Calculated properties

formula, symmetry, theory, remark, ε(0)
ordered ZnSnS₁.₅Se₀.₅, "Cm, monoclinic", PBEsol, -, 14.7
NiAs₂O₆, "P3̄1m, trigonal", r²SCAN+U and HSE06, -, 9.7
AgTiF₅, "Immm, orthorhombic", r²SCAN, has imaginary modes, 17.4
Tl₂MoO₂S₂, "C2/c, monoclinic", PBEsol, -, 18.7